{"formula": "MgPbP2O8", "sg": "C2/m", "xc": "r2SCAN meta-GGA", "cell volume (Z = 2) [Å³]": 285.9, "volume per atom [Å³]": 11.91}
{"formula": "cubic perovskite potassium nickel trifluoride", "xc": "PET-OMat-S (machine-learned potential)", "cell volume (5 atoms) [Å³]": 67.33}
{"formula": "orthorhombic AgAlCuPt", "sg": "#47", "xc": "r²SCAN+SOC", "cell volume (4 atoms) [Å³]": 57.47}
{"formula": "rhombohedral BaO8SrTe2", "sg": "#148", "xc": "HSE06 hybrid DFT", "cell volume (hexagonal axes, 36 atoms) [Å³]": 627.9}
{"formula": "YGa2AlN4", "sg": "Cm", "xc": "PET-MAD-S 1.6 (machine-learned potential)", "cell volume (Z = 2) [Å³]": 203.6}
{"formula": "orthorhombic Bi6Cl5CuS19Zr6", "sg": "#31", "xc": "r²SCAN+rVV10", "cell volume (74 atoms) [Å³]": 1788, "volume per atom [Å³]": 24.16}
{"formula": "Y2Pt10Cd3Ga", "sg": "Amm2", "xc": "r2SCAN meta-GGA", "cell volume (Z = 2) [Å³]": 544.3}
{"formula": "LaMg2AsS5", "sg": "P63/mmc", "xc": "r²SCAN+rVV10", "cell volume [Å³]": 439.2, "number of atoms in the cell": 18, "volume per atom [Å³]": 24.40}
{"formula": "cubic MgNi", "sg": "#227", "xc": "r2SCAN meta-GGA", "cell volume (Z = 48) [Å³]": 1417}
{"formula": "trigonal BiO2SY", "sg": "#156", "xc": "MACE-MPA-0+D3(BJ) (machine-learned potential)", "cell volume [Å³]": 86.55, "number of atoms in the cell": 5}
{"formula": "orthorhombic ordered Cd0.75Zn0.25S", "sg": "#25", "xc": "Stillinger-Weber (force field)", "cell volume [Å³]": 187.8, "number of atoms in the cell": 8}
{"formula": "orthorhombic Al2CuIr", "sg": "#67", "xc": "SevenNet-l3i5 (machine-learned potential)", "cell volume [Å³]": 217.3, "number of formula units Z": 4, "volume per atom [Å³]": 13.58}
{"formula": "trigonal ordered Sc0.5Ga0.5N", "sg": "#156", "xc": "DFT (PBE)", "cell volume (4 atoms) [Å³]": 52.70, "volume per atom [Å³]": 13.18}
{"formula": "monoclinic Cd7HgS8", "sg": "#8", "xc": "DFT (PBEsol)", "cell volume [Å³]": 796.8, "number of formula units Z": 2}
{"formula": "tetragonal Ba2O6PbSn", "sg": "#87", "xc": "optB88-vdW", "cell volume [Å³]": 316.5, "number of atoms in the cell": 20}
{"formula": "Cs2HfO2(O2)", "sg": "C2/c", "xc": "r2SCAN meta-GGA", "cell volume (28 atoms) [Å³]": 557.5}